At the r2SCAN+DMFT at 600 K with a fixed double counting level, Mn₃Fe₈Si₅ in No. 221 shows a daylight transmittance of a metal's 10 nm film by DMFT of 16 %, a paramagnet's gap in DMFT's optics of 0.0 eV, a weight of the conductivity under 0.5 eV by DMFT, as a share of the bands' of 42 %, an absorption coefficient at 5000 nm by DMFT of 15.2 per μm, a reflectance at 5000 nm by DMFT of 72 % and a solar absorptance of a flat surface by DMFT of 42.3 %.